Simulation summary

Q: What does DFT-r2SCAN give for LaAu2Al (space group R-3m)?
A: The lanthanum 5d density of states at the Fermi energy per eV per lanthanum atom is 1.11, the lanthanum 4f density of states at the Fermi energy per eV per lanthanum atom is 0.12, the gold 5d density of states at the Fermi energy per eV per gold atom is 0.092 and the aluminum 3p density of states at the Fermi energy per eV per aluminum atom is 0.84.

Task: estimate the DFT-r2SCAN result for BaSrSn6 (space group R-3m).
Answer: barium 5d density of states at the Fermi energy per eV per barium atom 0.31, strontium 4d density of states at the Fermi energy per eV per strontium atom 0.45, tin 5s density of states at the Fermi energy per eV per tin atom 0.057 and tin 5p density of states at the Fermi energy per eV per tin atom 0.41

Task: estimate the DFT-r2SCAN result for Ce3Pb2Sn5 (space group Cmmm).
Answer: cerium 5d density of states at the Fermi energy per eV per cerium atom 0.38, cerium 4f density of states at the Fermi energy per eV per cerium atom 0.67, lead 6s density of states at the Fermi energy per eV per lead atom 0.038, lead 6p density of states at the Fermi energy per eV per lead atom 0.41, tin 5s density of states at the Fermi energy per eV per tin atom 0.049 and tin 5p density of states at the Fermi energy per eV per tin atom 0.29

Q: What does DFT-r2SCAN give for CoRuIr (space group Imm2)?
A: The cobalt 3d density of states at the Fermi energy per eV per cobalt atom is 1.26, the ruthenium 4d density of states at the Fermi energy per eV per ruthenium atom is 0.97 and the iridium 5d density of states at the Fermi energy per eV per iridium atom is 0.68.

Q: What does DFT-r2SCAN give for ScCoIr2Ga4 (space group R-3m)?
A: The scandium 3d density of states at the Fermi energy per eV per scandium atom is 0.94, the cobalt 3d density of states at the Fermi energy per eV per cobalt atom is 0.47, the iridium 5d density of states at the Fermi energy per eV per iridium atom is 0.54, the gallium 4s density of states at the Fermi energy per eV per gallium atom is 0.045 and the gallium 4p density of states at the Fermi energy per eV per gallium atom is 0.25.

Q: What does DFT-r2SCAN give for CaPt2Zn9 (space group I4_1/amd)?
A: The calcium 3d density of states at the Fermi energy per eV per calcium atom is 0.81, the platinum 5d density of states at the Fermi energy per eV per platinum atom is 0.30 and the zinc 3d density of states at the Fermi energy per eV per zinc atom is 0.010.

Q: What does DFT-r2SCAN give for La2GeSi3 (space group Fmmm)?
A: The lanthanum 5d density of states at the Fermi energy per eV per lanthanum atom is 0.64, the lanthanum 4f density of states at the Fermi energy per eV per lanthanum atom is 0.22, the germanium 4s density of states at the Fermi energy per eV per germanium atom is 0.13, the germanium 4p density of states at the Fermi energy per eV per germanium atom is 0.36 and the silicon 3p density of states at the Fermi energy per eV per silicon atom is 0.37.

Q: What does r2SCAN+rVV10 give for RbLiSnSb2 (space group I-4m2)?
A: The tin 5s density of states at the Fermi energy per eV per tin atom is 0.00, the tin 5p density of states at the Fermi energy per eV per tin atom is 0.00, the antimony 5s density of states at the Fermi energy per eV per antimony atom is 0.00 and the antimony 5p density of states at the Fermi energy per eV per antimony atom is 0.040.